Simulation summary

With BEEF-vdW, we obtain for boron monosulfide (BS) (space group #194) an average DOS within approximately ±0.2 eV of the Fermi level of 0.183 states/eV per atom, a mean Fermi velocity ⟨v_F⟩ of 10.45 10⁵ m/s and a ΔE (vs. R-3m phase) of 1393 meV/atom.

Calculations on Ga3AlAs2Bi2 (space group #35) with WC yield an average DOS within approximately ±0.2 eV of the Fermi level of 0.040 states/eV per atom.

Calculations on Ba2TcSe4 (barium technetium selenide) (space group #139) with TM yield an average DOS within approximately ±0.2 eV of the Fermi level of 0.641 states/eV per atom.

Calculations on the (100) surface plane of LaYBC2 (space group #107) (11.2 Å film) with DFT-PBEsol yield an average DOS within approximately ±0.2 eV of the Fermi level of 0.483 states/eV per atom.

Calculations on quaternary Heusler MnFeCoGa (+1.5% biaxial strain in the (001) plane, other dimensions held) with OFR2 yield an average DOS within approximately ±0.2 eV of the Fermi level of 1.245 states/eV per atom, a mean Fermi velocity ⟨v_F⟩ of 1.684 10⁵ m/s, a degree of spin polarisation around E_F of -30.15 % and a largest single-site spin moment (m_max) of 2.540 μB.

Calculations on SrRh2SiAs (space group I4mm) with optB88-vdW yield an average DOS within approximately ±0.2 eV of the Fermi level of 0.625 states/eV per atom.

Calculations on ZrRuCoIn (space group F-43m) with vdW-DF2 yield an average DOS within approximately ±0.2 eV of the Fermi level of 0.181 states/eV per atom and a mean Fermi velocity ⟨v_F⟩ of 3.344 10⁵ m/s.

Calculations on Al3BN2Sb2 (space group Pm) (on the lattice of Ga3BN2Sb2) with r2SCAN+D4+SOC yield an average DOS within approximately ±0.2 eV of the Fermi level of 0.228 states/eV per atom.